SevenNet-l3i5 (machine-learned potential) gives Na2SnZrSe3S in #6 a conventional cell volume (Z = 1) of 201.6 Å³.
DFT-r2SCAN gives LaCoGe in #129 a conventional cell volume (6 atoms) of 125.8 Å³.
GFN1-xTB (tight binding) gives BiTe3 in #160 a conventional cell volume (hexagonal axes, Z = 3) of 333.0 Å³.
PBE+U gives GdAsO4 in I41/amd a conventional cell volume of 338.2 Å³ and a number of formula units Z of 4.
r²SCAN+rVV10 gives TiTaFeIr in #216 a conventional cell volume of 236.2 Å³, a number of atoms in the cell of 16 and a volume per atom of 14.76 Å³.
r²SCAN+D3(BJ) predicts that Pt3NiS8 in #166 has a conventional cell volume (hexagonal axes, Z = 3) of 686.3 Å³ and a volume per atom of 19.06 Å³.
DFT-r2SCAN predicts that Zr5GaAl3 in P63/mcm has a conventional cell volume (Z = 2) of 358.4 Å³.
DFT-PBEsol predicts that La3Pt3As4 in #220 has a conventional cell volume of 872.7 Å³ and a number of atoms in the cell of 40.
MACE-MPA-0 (machine-learned potential) gives NaBTe2 in Amm2 (remark: doubtful: it relaxed to a cell whose proportions differ from the given one's by over 8%) a conventional cell volume (8 atoms) of 251.1 Å³ and a volume per atom of 31.38 Å³.
DFT-r2SCAN predicts that Y3Mg in #123 has a conventional cell volume (4 atoms) of 123.2 Å³.
PET-OMAD-S (machine-learned potential) predicts that Ca5As4P4 in #12 has a conventional cell volume of 601.2 Å³, a number of atoms in the cell of 26 and a volume per atom of 23.12 Å³.
DFT-PBEsol gives ScRhAuSn in #119 a conventional cell volume (Z = 2) of 140.1 Å³.
SCAN gives SbF3 in #40 a conventional cell volume (Z = 4) of 255.2 Å³ and a volume per atom of 15.95 Å³.
SCAN gives PdAu3 in Pmm2 a conventional cell volume of 65.96 Å³ and a number of atoms in the cell of 4.
DFT-r2SCAN predicts that YRhZn3Cd in #160 has a conventional cell volume (hexagonal axes) of 301.8 Å³, a number of formula units Z of 3 and a volume per atom of 16.76 Å³.
r²SCAN+rVV10 predicts that Cs4CrP2Cl in #87 has a conventional cell volume (32 atoms) of 1073 Å³ and a volume per atom of 33.52 Å³.